Computed values

crystal  space group  system  functional  defect formation enthalpy ΔHf [eV]
BaErCuS3  Cmcm  neutral V_Er defect, Er-rich regime  DFT-r2SCAN  8.2